According to PBEsol, LiAlSi (F-43m) (+2% biaxial strain in the (110) plane, other dimensions held) has an average nearest-neighbor distance of 2.583 Å, a minimum first-shell coordination distance d_min of Li of 2.588 Å and a longest Li bond length in the first coordination shell of 2.602 Å. According to PBE, NbNa3O8 (I-42m, No. 121) (+2% biaxial strain in the (001) plane, other dimensions held) has an average nearest-neighbor distance of 1.781 Å, a minimum first-shell coordination distance d_min of Na of 2.437 Å and a longest Na bond length in the first coordination shell of 2.456 Å. At the PBEsol level, ScBi (Fm-3m) (on the lattice of ScSb) shows an average nearest-neighbor distance of 2.904 Å and an average Bi-site bond length (6 nearest neighbors) of 2.904 Å. At the r²SCAN level, lithium bismuthide (Fm-3m, No. 225) (on the lattice of Li3Sb) shows an average nearest-neighbor distance of 2.828 Å and an average Bi-site bond length (8 nearest neighbors) of 2.828 Å. According to PBEsol, CuAl (Pmmn) (on the lattice of AgAl) has an average nearest-neighbor distance of 2.663 Å and an average Cu-site bond length (12 nearest neighbors) of 2.835 Å. According to PBEsol, NbTi2CN2 (I4/mmm, No. 139) (on the lattice of Ti2HfCN2) has an average nearest-neighbor distance of 2.129 Å and an average Nb-site bond length (6 nearest neighbors) of 2.194 Å. According to PBE, the (100) surface of Cs2Se3 (Cmc21) (8.1 Å film) has an average nearest-neighbor distance of 2.873 Å, a distance between the top and bottom atomic planes of the slab of 7.420 Å and a smallest interatomic separation of 2.377 Å. According to PBEsol, Ga3AsSb2(100) (Imm2, No. 44) (6.3 Å film) has an average nearest-neighbor distance of 2.527 Å, a distance between the top and bottom atomic planes of the slab of 4.819 Å and a smallest interatomic separation of 2.446 Å. According to r²SCAN, β-cristobalite SiO2 (I-42d) (+2.25% biaxial strain in the (001) plane, other dimensions held) has an average nearest-neighbor distance of 1.613 Å, a minimum first-shell coordination distance d_min of Si of 1.613 Å and a longest Si bond length in the first coordination shell of 1.613 Å. According to PBEsol, famatinite (Cu3SbS4) (+0.75% shear strain between [110] and [001]) has an average nearest-neighbor distance of 2.285 Å, a minimum first-shell coordination distance d_min of Cu of 2.259 Å and a longest Cu bond length in the first coordination shell of 2.264 Å. At the PBEsol level, ZrCoSb (F-43m) (on the lattice of TiCoSb) shows an average nearest-neighbor distance of 2.519 Å and an average Zr-site bond length (4 nearest neighbors) of 2.519 Å. At the r²SCAN level, TiGe (P63mc, No. 186) (on the lattice of SnGe) shows an average nearest-neighbor distance of 2.639 Å and an average Ti-site bond length (4 nearest neighbors) of 2.653 Å.